Simulation summary

crystal & space group & method & result \\
\hline
rhombohedral ordered Cs$_{0.5}$Rb$_{0.5}$H & R3m & B3LYP & volume of the conventional unit cell (hexagonal axes) 372.8 Å³; number of atoms in the cell 12 \\
hexagonal Cu$_2$LaNi$_3$ & P6/mmm & PBEsol & volume of the conventional unit cell 84.96 Å³; number of formula units Z 1 \\
trigonal Ga$_3$InN$_4$ & P3m1 & MACE-MPA-0 (machine-learned potential) & volume of the conventional unit cell 202.7 Å³; number of formula units Z 2 \\
hexagonal Pt$_6$Si$_4$Zr & P$\bar{6}$m2 & mBEEF & volume of the conventional unit cell 162.6 Å³; number of formula units Z 1 \\
RhGa2Al6 & P-62m & r2SCAN+rVV10 & volume of the conventional unit cell 145.0 Å³; number of atoms in the cell 9; volume per atom 16.11 Å³ \\
tetragonal Ba$_4$BrPTe$_2$ & I4/mmm & MS-B86bl & volume of the conventional unit cell 677.0 Å³; number of atoms in the cell 16 \\
orthorhombic Hf$_3$N$_4$ & Imma & PBEsol & volume of the conventional unit cell 731.4 Å³; number of formula units Z 8 \\
trigonal Bi$_2$Pb$_2$Te$_5$ & P$\bar{3}$m1 & rVV10 & volume of the conventional unit cell (Z = 1) 329.7 Å³ \\
orthorhombic CsHg$_2$Li$_2$RbS$_4$ & Cmm2 & PET-MAD-S 1.6 (machine-learned potential) & volume of the conventional unit cell 539.1 Å³; number of formula units Z 2 \\
Ca3PN & Pnma & PBE & volume of the conventional unit cell (Z = 4) 422.2 Å³; volume per atom 21.11 Å³ \\
pyrite-type GeN$_2$ & - & PBEsol & volume of the conventional unit cell (Z = 4) 102.8 Å³ \\
orthorhombic Al$_3$La$_2$O$_9$Sc & Cmmm & MACE-MPA-0+D3(BJ) (machine-learned potential) & volume of the conventional unit cell (30 atoms) 311.8 Å³ \\
orthorhombic Cd$_2$PbSeTe$_2$ & Imm2 & LDA & volume of the conventional unit cell (12 atoms) 418.2 Å³ \\
orthorhombic O$_5$Sn$_2$Zn & Cmcm & PBEsol & volume of the conventional unit cell 421.8 Å³; number of formula units Z 4; volume per atom 13.18 Å³ \\
FeB-type HfSi & - & PBEsol & volume of the conventional unit cell 133.4 Å³; number of atoms in the cell 8 \\
tetragonal Al$_{12}$HfV$_3$ & P4$_2$/mnm & r²SCAN & volume of the conventional unit cell (64 atoms) 967.0 Å³; volume per atom 15.11 Å³ \\
Ti3Si3N8 & Pm & PBE & volume of the conventional unit cell 172.5 Å³; number of atoms in the cell 14 \\
orthorhombic SeTeU & Pnma & r2SCAN+rVV10 & volume of the conventional unit cell (12 atoms) 315.4 Å³ \\
tetragonal Co$_3$Cu & I4/mmm & HSE06 & volume of the conventional unit cell 95.18 Å³; number of atoms in the cell 8; volume per atom 11.90 Å³ \\
orthorhombic Co$_3$Ga$_2$Ge & Cmmm & r²SCAN & volume of the conventional unit cell (Z = 2) 168.1 Å³ \\
trigonal ordered PtS$_{0.5}$Te$_{0.5}$Se & P3m1 & PBE+D3(BJ) & volume of the conventional unit cell 119.9 Å³; number of atoms in the cell 6 \\
tetragonal Co$_2$Si$_2$Yb & I4/mmm & r²SCAN & volume of the conventional unit cell 142.6 Å³; number of formula units Z 2 \\
rhombohedral Co$_3$Fe$_3$LiSi$_4$ & R3m & PET-OMat-S (machine-learned potential) & volume of the conventional unit cell (hexagonal axes, 33 atoms) 381.5 Å³ \\
orthorhombic MgMnSi & Pnma & r²SCAN & volume of the conventional unit cell (12 atoms) 196.8 Å³ \\